orthorhombic LiMg3(PO4)(P2O7) (#62) | r²SCAN | E_form -2.77 eV atom⁻¹
tetragonal MgTaMoO6 (#102) | r²SCAN+U | net magnetization 0.11 μB/atom
Li2ZrF6 (P-31m) | HSE (remark: the highest of several in any direction) | wavenumber of the LO mode at the zone centre 627 cm^-1
orthorhombic Rb3AuGe4 (#59) | r²SCAN | modulus of rigidity (G) 10.3 GPa | modulus of elasticity 26.3 GPa | transverse contraction ratio 0.28 | mass density 4.64 g/cm3 | bulk modulus of elasticity 18.6 GPa | universal elastic anisotropy index 1.8
orthorhombic La2Ni2Au (#65) | HSE | bulk modulus B 76 GPa
orthorhombic Y5FeAu2 (#55) | r²SCAN | PDOS(EF) of yttrium 4d orbitals per eV per atom of Y 0.95 | PDOS(EF) of iron 3d orbitals per eV per atom of Fe 0.36 | PDOS(EF) of gold 5d orbitals per eV per atom of Au 0.051
tetragonal Pt12Si5(110) surface (#87) | r²SCAN | surface energy γ 1.28 J/m2
triclinic C24H30N8O6S2 (#2) | r²SCAN+rVV10 | me* (5° from [100]) 6.0 m₀ | electron effective mass at 3° from the b axis 26 m₀